First-principles data

compound & symmetry & functional & M$_{tot}$ [μB per formula unit] \\
\hline
NpBaK$_{2}$F$_{8}$ & I$\bar{4}$m2, no. 119 & r²SCAN+U & 3.0 \\